## Al₂BPt₆ (space group Fm-3m)
DFT (r2SCAN) results
unit cell volume: 518.0 Å³
number of formula units Z: 4

## Ir₂MgP₂ (space group P3₂21)
DFT (r2SCAN) results
volume of the conventional unit cell: 254.1 Å³
number of formula units Z: 3

## Al5C3N (space group P63mc)
r²SCAN+rVV10 results
cell volume V: 202.5 Å³
number of formula units Z: 2

## KNbS₃ (space group R3m)
DFT (LDA) results
volume of the unit cell (hexagonal axes): 334.4 Å³
number of formula units Z: 3
volume per atom: 22.29 Å³

## Li2MgC2O6 (space group R-3m)
DFT (r2SCAN) results
volume of the unit cell (hexagonal axes): 328.8 Å³
number of formula units Z: 3

## Cu₂Si₂Th (space group I4/mmm)
PET-MAD-S 1.6 (machine-learned potential) results
unit-cell volume (Z = 2): 163.7 Å³

## S₂SeSn₂Zn (space group P3m1)
PET-OMAD-S (machine-learned potential) results
unit-cell volume: 170.6 Å³
number of atoms in the cell: 6

## MgZnSn2O6 (space group Cm)
MACE-MPA-0 (machine-learned potential) results
unit cell volume: 256.6 Å³
number of formula units Z: 2